DFT (r2SCAN) gives orthorhombic barium platinate in Pbca a density ρ of 8.16 g/cm^3, a decomposition energy (negative if stable) of -74 meV per atom and a cohesive energy of 4.99 eV atom⁻¹.
DFT (r2SCAN) predicts that monoclinic ZnIn₅Ga₄ in C2/m (remark: elastically unstable) has a density ρ of 6.88 g/cm^3.
DFT (r2SCAN) gives trigonal Ni₂Zn₂Ge in P3̄m1 a density ρ of 7.92 g/cm^3, a decomposition energy (negative if stable) of 17 meV per atom, a cohesive energy of 3.45 eV atom⁻¹ and a total DOS at the Fermi energy of 0.41 per eV per atom.
DFT (r2SCAN) gives Mo4CdPbB4 in I-42m a density ρ of 9.27 g/cm^3, a decomposition energy (negative if stable) of 103 meV per atom, a cohesive energy of 5.43 eV atom⁻¹ and a total DOS at the Fermi energy of 0.38 per eV per atom.
DFT (r2SCAN) gives triclinic Ag₂SiO₅ in P1̄ a density ρ of 4.64 g/cm^3, a decomposition energy (negative if stable) of 118 meV per atom, a cohesive energy of 4.17 eV atom⁻¹ and a total DOS at the Fermi energy of 0.11 per eV per atom.
r²SCAN+U gives orthorhombic Ni₅ZrO₄(BO₃)₂ in Pmc2₁ a density ρ of 5.27 g/cm^3 and a decomposition energy (negative if stable) of 51 meV per atom.
DFT (r2SCAN) predicts that tetragonal CdY₂ScN in P4/mmm has a density ρ of 5.557 g/cm^3, an average nearest-neighbour interatomic distance of 2.516 Å, a length of lattice vector a of 4.842 Å, a unit-cell edge length c of 4.451 Å and a mean distance between the cadmium site and the 12 closest atoms of 3.333 Å.
r²SCAN+rVV10 gives amorphous Hf₀.₅₄Nb₀.₂₄Zr₀.₂₂O₂.₁₂ (remark: a learned potential made the glass) a density ρ of 7.303 g/cm^3, a Young's modulus (Y) of 123.039 GPa, an average cation coordination number of 6.354, an average bond length of 2.086 Å and a formation energy per atom of -3.467 eV atom⁻¹.
DFT (r2SCAN) predicts that orthorhombic TaGe₉ in Cmcm has a density ρ of 6.33 g/cm^3, a decomposition energy (negative if stable) of 59 meV per atom, a cohesive energy of 4.30 eV atom⁻¹ and a total DOS at the Fermi energy of 0.12 per eV per atom.
DFT (r2SCAN) gives monoclinic Tb₂Sc₃S₇ in C2/m a density ρ of 4.58 g/cm^3, a decomposition energy (negative if stable) of -16 meV per atom and a total DOS at the Fermi energy of 0.12 per eV per atom.
DFT (r2SCAN) gives Hf2NiSi2 in C2/m a density ρ of 10.14 g/cm^3, a decomposition energy (negative if stable) of -2 meV per atom, a cohesive energy of 6.24 eV atom⁻¹ and a total DOS at the Fermi energy of 0.56 per eV per atom.
r²SCAN+rVV10 predicts that HfMo2O8 in P-3m1 has a density ρ of 4.91 g/cm^3.